DFT results

We ran HISS on the (110) surface of VPd (space group Pnma) (7.9 Å film) and found that its density of states within about 0.2 eV of the Fermi energy is 0.509 states/eV per atom. When NbFePd4 (space group Cmmm) is calculated with DFT (r2SCAN), the total magnetic moment per atom is 0.42 μ_B/atom. We ran r2SCAN+rVV10 on 1L-WSSe (S side down) supported on W(111) (remark: the sheet didn't stay whole) and found that its unrelaxed separation energy per unit area is 2.250 J/m2, its sheet-to-surface distance is 1.819 Å and its contact work function is 4.206 eV. We ran DFT-PBEsol on delafossite ScCuO2 (space group R-3m) (-3.6% uniaxial strain along [0001]) and found that its lowest optical-branch frequency at the BZ center (negative for an imaginary mode) is 124.8 cm⁻¹. When CeCs2Br5 (space group No. 62) is calculated with r2SCAN+U, the electric field gradient Vzz at Cs is 3.22 ×10²¹ V/m², the cesium electric field gradient (EFG) asymmetry parameter is 0.82, the Cs NQCC (absolute value) is 0.267 MHz and the highest nuclear quadrupole resonance frequency of cesium is 0.053 MHz. When P63/mcm Ti5Si3(10-10) on P63/mmc AgCoO2(0001) is calculated with r2SCAN+rVV10 with HSE06 band edges (remark: this method failed a lab check: a barrier's change between two metals on one substrate), the Schottky barrier Φn is 1.45 eV and the Schottky barrier Φp is 1.34 eV. When CuNiCaSi (space group No. 160) is calculated with DFT (r2SCAN), the formation energy per atom is -0.45 eV atom⁻¹. We ran DFT-PBEsol on ZnTi3 (space group No. 139) and found that its formation energy per atom is -0.13 eV atom⁻¹. We ran DFT (r2SCAN) on Sr3ZnGa3 (space group C2/m) and found that its Sr 4d PDOS at EF (states/eV/Sr atom) is 0.55, its Zn 3d PDOS at EF (states/eV/Zn atom) is 0.012, its Ga 4s PDOS at EF (states/eV/Ga atom) is 0.021 and its Ga 4p PDOS at EF (states/eV/Ga atom) is 0.80. We ran r2SCAN with HSE06 band edges on a TiCu2Al contact on ZnO(0001) (remark: this method failed its lab check) and found that its Schottky barrier Φn is -0.48 eV and its Schottky barrier Φp is 2.98 eV. When YCe3Li4Se8 (space group No. 166) is calculated with r2SCAN shifted to the HSE06 gap, the calculated absorption threshold measured from the band-gap energy is 0.14 eV, the direct absorption edge (α = 10 μm⁻¹) is 4.48 eV, the absorption coefficient at 589 nm from direct transitions is 0.00 per μm and the ideal solar cell efficiency for a 0.5 μm thick absorber with direct absorption only is 9.8 %. When BiGd3O3 (space group No. 12) is calculated with DFT (r2SCAN), the electron mass 12° off the c-axis is 1.4 m₀, the electron effective mass along b is 4.0 m₀ and the me* at 12° from the (100) plane normal is 4.7 m₀.